Formula; Space group; Case; Functional; Remark; Result
Sr2ZnGa3Al4; P-4m2; neutral Ga-on-Al antisite defect (site 1 of 3), 40-atom cell, from the pure elements; BEEF-vdW; doubtful: it includes the strain energy of another functional's geometry; E_f -0.06 eV
Cu2ZnGeTe2S2; Fmm2; at 300 K; r2SCAN meta-GGA; -; "lattice heat conductivity 5.7 W/(m·K); monoisotopic lattice thermal conductivity 5.8 W/(m·K); lattice thermal conductivity of a polycrystal with 100 nm grains 2.9 W/(m·K); lattice thermal diffusivity (D_lat) 3.3 mm²/s; C_V/V 1.72 MJ/(m³ K); specific-heat-weighted anharmonic phonon linewidth in percent of frequency 2.6"
amorphous Si2N2O; -; interstitial H, mean over sites, Fermi level at the valence band's top, against H2 molecules; HSE06 hybrid DFT; "this method failed its lab check in oxides; a learned potential made the glass; the carrier often lies away from the defect"; formation energy in charge state 0 1.12 eV
MgCu2Zn4; I4/mmm; -; r2SCAN meta-GGA; -; "L* value 88; a* (CIELAB colour) 3; b* 3; C* 4"